According to DFT (r2SCAN), a (110)-oriented Ca2Ru2O7 surface in Fd-3m, #227 has a surface ionization potential of 5.1 eV.
According to hybrid DFT (HSE06), a (010)-oriented IrSiTe surface in P21/c, #14 (Si-terminated, with Te beneath, from the bulk band edges) has a surface ionization potential of 5.7 eV.
According to r²SCAN+D3(BJ), a 2D sheet of Pt2STe3 in C2/m, #12 (number of layers: 1) has a surface ionization potential of 4.8 eV.
According to DFT (r2SCAN), a (110)-oriented AgInTe2 surface in I-42d, #122 has a surface ionization potential of 5.4 eV.
At the optPBE-vdW level, a (001)-oriented Zr3Al2O surface in P4132, #213 (d_slab = 5.5 Å) shows a surface ionization potential of 3.6 eV.
According to DFT (r2SCAN), a (010)-oriented MnPdTe4 surface in C2/m, #12 (d_slab = 4.0 Å) (remark: doubtful) has a surface ionization potential of 4.5 eV.
At the hybrid DFT (HSE06) level, a (110)-oriented Ca2NiN2 surface in I4/mmm, #139 (Ca2NiN2-terminated, with Ca2NiN2 beneath, from the bulk band edges) shows a surface ionization potential of 4.5 eV.
At the DFT (r2SCAN) level, the (14-50) surface of Tm6ReO12 in R-3 (ending in Tm2O2 (out of Tm6ReO8) over 2 O, Tm4ReO6 (out of Tm6ReO8) and 2 O, from the bulk band edges) (remark: 4f levels left out) shows a surface ionization potential of 2.3 eV.
At the hybrid DFT (HSE06) level, a (20-1)-oriented monoclinic SiAs surface (As-terminated, with 2 As beneath, from the bulk band edges) shows a surface ionization potential of 5.2 eV.
At the r²SCAN+U level, the (100) surface of Ni2SiO4 in Pnma (ending in Ni over 2 O, from the bulk band edges) shows a surface ionization potential of 5.7 eV.
At the DFT (r2SCAN) level, a (100)-oriented BaSnGeO5 surface in C2/c, #15 (O-terminated, with O and BaSnGeO beneath, from the bulk band edges) shows a surface ionization potential of 6.7 eV.
At the DFT (r2SCAN) level, the (010) surface of P2O5 in Fdd2 (ending in O over P, from the bulk band edges) shows a surface ionization potential of 11.8 eV.
At the DFT (r2SCAN) level, a (011)-oriented MgNb2O4 surface in Pbcm, #57 (terminated by half a layer of Nb, with 2 O, MgNb, 2 O and Nb beneath, from the bulk band edges) shows a surface ionization potential of 3.8 eV.
According to hybrid DFT (HSE06), the (101) surface of Ca5SnTe6 in C2/m (ending in Ca3SnTe4 (out of Ca5SnTe6) over Ca5SnTe6, from the bulk band edges) has a surface ionization potential of 4.9 eV.
According to DFT (r2SCAN), a (10-12)-oriented Sr2CuAgAs2 surface in P-6m2, #187 (AgAs-terminated, with 2 Sr beneath, from the bulk band edges) has a surface ionization potential of 2.9 eV.
At the hybrid DFT (HSE06) level, a (201)-oriented PbSn3Te4 surface in Cmmm, #65 (PbSn3Te4-terminated, with PbSn3Te4 beneath, from the bulk band edges) shows a surface ionization potential of 4.0 eV.
According to hybrid DFT (HSE06), a (110)-oriented Ca5Te3O14 surface in Cmce, #64 (Ca-terminated, with half a layer of Ca2O2 and O beneath, from the bulk band edges) has a surface ionization potential of 6.4 eV.
According to DFT (r2SCAN), a (010)-oriented Sr2In2O5 surface in C2/m, #12 (Sr2In2O5-terminated, with Sr2In2O5 beneath, from the bulk band edges) has a surface ionization potential of 4.6 eV.
According to hybrid DFT (HSE06), a (20-1)-oriented Cu2In2SeS3 surface in C2, #5 (Cu-terminated, with Se beneath, from the bulk band edges) has a surface ionization potential of 5.7 eV.
According to DFT (r2SCAN), a (210)-oriented Sr2ZrSnO6 surface in Fm-3m, #225 (terminated by half a layer of Sr2O2, with ZrSnO4 beneath, from the bulk band edges) has a surface ionization potential of 5.0 eV.
At the SCAN+rVV10 level, a (100)-oriented Cs2MgBr4 surface in I4/mmm, #139 (d_slab = 13.4 Å) shows a surface ionization potential of 5.7 eV.
At the hybrid DFT (HSE06) level, a (100)-oriented 6H-perovskite Ba3CaSb2O9 surface (terminated by 2 O, with O beneath, from the bulk band edges) shows a surface ionization potential of 7.2 eV.
According to hybrid DFT (HSE06), the (100) surface of pyroxmangite (MnSiO3) (terminated by O (out of MnO3), with Mn (out of MnO), O (out of MnO), MnO2 (out of MnO3) and Si beneath, from the bulk band edges) has a surface ionization potential of 6.8 eV.
At the hybrid DFT (HSE06) level, a (100)-oriented perovskite NaNiF3 surface (terminated by 2 F, with Na beneath, from the bulk band edges) shows a surface ionization potential of 8.5 eV.